First-principles data

Formula & Symmetry & Functional & Calculated band gap [eV] \\
\hline
CaZnGe & P4/nmm & HSE06 & 0.00 \\